BaHo2NiO5 (Immm), temperature: 300, mass of: Ba, mass: 28.0 by Boltzmann equation in r²SCAN+U, with Ba's mass set to 28 -> mean relative phonon linewidth at 300 K (BTE, r2SCAN+U, one element's mass changed) 4.63 %, off-diagonal fraction of the phonon thermal conductivity at 300 K in an r2SCAN+U BTE calculation with the mass of one atomic species changed 12.66 %, 4ph share of the total scattering rate of heat-carrying phonons at 300 K (r2SCAN+U phonon BTE, mass substitution on one element) 10.2 %, κ-weighted median phonon MFP at 300 K with mass substitution on one element (Boltzmann transport, r2SCAN with Hubbard U) 15.3 nm